* C<sub>8</sub>H<sub>7</sub>IO<sub>2</sub>Ru (#2): r2SCAN+rVV10 cell volume V (38 atoms) 469.5 Å³
* K<sub>2</sub>NaInBr<sub>4</sub> (#10): DFT-r2SCAN cell volume V (8 atoms) 272.3 Å³
* NaGaSi<sub>7</sub>P<sub>2</sub> (#11): DFT-HSE06 cell volume V 446.2 Å³, number of formula units Z 2
* NaBH<sub>4</sub> (#36): DFT-PBE cell volume V (24 atoms) 256.8 Å³
* HgZn4S3Se2 (Imm2): Stillinger-Weber (force field) cell volume V (20 atoms) 441.5 Å³
* Pb<sub>2</sub>HfO<sub>4</sub> (#139): rSCAN cell volume V 213.1 Å³, number of formula units Z 2
* Cd₄Zn₂SeSTe₄ (No. 5): DFT (LDA) cell volume V (24 atoms) 676.9 Å³
* La2ScGaO6 (P21/c): DFT-r2SCAN cell volume V (20 atoms) 251.2 Å³
* Hg3SSe2 (Cmc21): Stillinger-Weber (force field) cell volume V (24 atoms) 650.2 Å³
* Y3MgSn2 (P312): DFT-r2SCAN cell volume V 480.2 Å³, number of formula units Z 3, volume per atom 26.68 Å³
* HfZrPd2 (Pmc21): DFT-r2SCAN cell volume V (8 atoms) 150.0 Å³
* MnF<sub>2</sub> (#166): r2SCAN+U cell volume V (hexagonal axes, Z = 9) 385.8 Å³, volume per atom 14.29 Å³
* Mg3N2 (P-3m1): DFT-r2SCAN cell volume V 57.15 Å³, number of atoms in the cell 5
* Sc<sub>2</sub>RuNi (#123): SevenNet-0 (machine-learned potential) cell volume V 65.44 Å³, number of atoms in the cell 4
* YVO4 (I41/amd): DFT-r2SCAN cell volume V 319.7 Å³, number of atoms in the cell 24
* ScInB (R-3m): DFT-r2SCAN cell volume V (hexagonal axes, 18 atoms) 296.3 Å³, volume per atom 16.46 Å³